Calculated properties

RhVTi in #107; DFT-r2SCAN; magnetic moment: 0.00 μB per atom
SrPd2As2 in I4/mmm; DFT-PBEsol; volume: 19.4 Å³ per atom
silicon mononitride in #58; DFT-r2SCAN; volume: 12.5 Å³ per atom
NbSiCl8 in Immm; r²SCAN+rVV10; volume: 25.8 Å³ per atom